crystal, space group, functional, "cell volume V (hexagonal axes, 15 atoms) [Å³]"
Al1 Na2 O2, "R-3m, #166", r2SCAN+rVV10, 186.2